Q: What does DFT-r2SCAN give for Ti$_{2}$PdSi$_{2}$ (C2/m, #12)?
A: The mean Bader charge (Ti) is 1.34 e, the mean Bader charge (Pd) is -1.24 e and the mean Bader charge (Si) is -0.72 e.

Task: estimate the DFT-r2SCAN result for K$_{2}$CrHf$_{2}$S$_{6}$ (C2/m, #12).
Answer: mean Bader charge (K) 0.83 e, mean Bader charge (Cr) 1.28 e, mean Bader charge (Hf) 2.26 e and mean Bader charge (S) -1.24 e

Q: What does DFT-r2SCAN give for HfPtAl (P$\bar{6}$2m, #189)?
A: The mean Bader charge (Hf) is 1.77 e, the mean Bader charge (Pt) is -3.51 e and the mean Bader charge (Al) is 1.74 e.

Task: estimate the DFT-r2SCAN result for Rb2K2V2O7 (C2/m).
Answer: mean Bader charge (Rb) 0.87 e, mean Bader charge (K) 0.87 e, mean Bader charge (V) 2.22 e and mean Bader charge (O) -1.13 e

Task: estimate the r²SCAN+rVV10 result for LiBaP (P6$_{3}$/mmc, #194).
Answer: mean Bader charge (Li) 0.85 e, mean Bader charge (Ba) 1.28 e and mean Bader charge (P) -2.13 e

Task: estimate the DFT-r2SCAN result for Ti$_{2}$Pt$_{4}$Cu$_{3}$ (C2/m, #12).
Answer: mean Bader charge (Ti) 1.62 e, mean Bader charge (Pt) -0.87 e and mean Bader charge (Cu) 0.08 e

Q: What does DFT-r2SCAN give for Pd$_{7}$GaTe$_{2}$ (I4/mmm, #139)?
A: The mean Bader charge (Pd) is -0.17 e, the mean Bader charge (Ga) is 0.69 e and the mean Bader charge (Te) is 0.23 e.

Task: estimate the r²SCAN+rVV10 result for CsTbZnSe3 (Cmcm).
Answer: mean Bader charge (Cs) 0.81 e, mean Bader charge (Tb) 1.89 e, mean Bader charge (Zn) 0.73 e and mean Bader charge (Se) -1.14 e

Q: What does r²SCAN+rVV10 give for SbSBr (Pnma)?
A: The mean Bader charge (Sb) is 1.34 e, the mean Bader charge (S) is -0.80 e and the mean Bader charge (Br) is -0.54 e.

Task: estimate the DFT-r2SCAN result for Mg$_{2}$Ni$_{2}$Cu (P4/mbm, #127).
Answer: mean Bader charge (Mg) 1.56 e, mean Bader charge (Ni) -1.25 e and mean Bader charge (Cu) -0.62 e

Q: What does DFT-r2SCAN give for L21 YbPd$_{2}$Sn?
A: The mean Bader charge (Yb) is 1.47 e, the mean Bader charge (Pd) is -0.79 e and the mean Bader charge (Sn) is 0.12 e.

Task: estimate the r²SCAN+rVV10 result for RbPbBeBr$_{5}$ (C2/c, #15).
Answer: mean Bader charge (Rb) 0.86 e, mean Bader charge (Pb) 1.22 e, mean Bader charge (Be) 1.69 e and mean Bader charge (Br) -0.75 e

Q: What does DFT-r2SCAN give for ScCr2Ga4 (I4/mmm)?
A: The mean Bader charge (Sc) is 1.46 e, the mean Bader charge (Cr) is 0.45 e and the mean Bader charge (Ga) is -0.59 e.

Q: What does DFT-r2SCAN give for AcAl$_{2}$AmO$_{6}$ (P4$_{2}$/ncm, #138)?
A: The mean Bader charge (Al) is 2.59 e, the mean Bader charge (Ac) is 2.27 e, the mean Bader charge (Am) is 2.08 e and the mean Bader charge (O) is -1.59 e.

Q: What does DFT-r2SCAN give for TbRhGe$_{2}$ (Immm, #71)?
A: The mean Bader charge (Tb) is 1.62 e, the mean Bader charge (Rh) is -1.01 e and the mean Bader charge (Ge) is -0.30 e.

Q: What does r²SCAN+U give for YbCu$_{3}$Fe$_{4}$O$_{12}$ (Im$\bar{3}$, #204)?
A: The mean Bader charge (Yb) is 2.15 e, the mean Bader charge (Cu) is 1.27 e, the mean Bader charge (Fe) is 1.93 e and the mean Bader charge (O) is -1.14 e.

Task: estimate the DFT-r2SCAN result for Hf$_{2}$Cu$_{2}$Al$_{3}$ (Cmcm, #63).
Answer: mean Bader charge (Hf) 1.01 e, mean Bader charge (Cu) -1.15 e and mean Bader charge (Al) 0.10 e

Task: estimate the DFT-r2SCAN result for NbVWMo$_{2}$ (P2$_{1}$/m, #11).
Answer: mean Bader charge (Nb) 0.49 e, mean Bader charge (V) 0.66 e, mean Bader charge (W) -0.61 e and mean Bader charge (Mo) -0.27 e

Q: What does DFT-r2SCAN give for Ti$_{2}$NbFe (P4/mmm, #123)?
A: The mean Bader charge (Ti) is 1.06 e, the mean Bader charge (Nb) is -0.65 e and the mean Bader charge (Fe) is -1.47 e.

Q: What does DFT-r2SCAN give for Ca$_{2}$MnNi$_{2}$ (C2/m, #12)?
A: The mean Bader charge (Ca) is 1.27 e, the mean Bader charge (Mn) is -0.15 e and the mean Bader charge (Ni) is -1.20 e.

Q: What does DFT-r2SCAN give for LaYScZn (P4mm, #99)?
A: The mean Bader charge (La) is -0.15 e, the mean Bader charge (Y) is 0.94 e, the mean Bader charge (Sc) is 0.94 e and the mean Bader charge (Zn) is -1.73 e.

Q: What does DFT-r2SCAN give for barium metavanadate (BaV$_{2}$O$_{6}$) (P2$_{1}$/c, #14)?
A: The mean Bader charge (Ba) is 1.69 e, the mean Bader charge (V) is 2.30 e and the mean Bader charge (O) is -1.05 e.

Task: estimate the DFT-r2SCAN result for VPd$_{6}$Zn (P4/mmm, #123).
Answer: mean Bader charge (V) 1.32 e, mean Bader charge (Pd) -0.31 e and mean Bader charge (Zn) 0.54 e

Q: What does r²SCAN+rVV10 give for C$_{7}$H$_{5}$FeNO$_{5}$ (P2$_{1}$/c, #14)?
A: The mean Bader charge (N) is -1.34 e, the mean Bader charge (H) is 0.31 e, the mean Bader charge (Fe) is 1.64 e, the mean Bader charge (C) is 0.64 e and the mean Bader charge (O) is -1.26 e.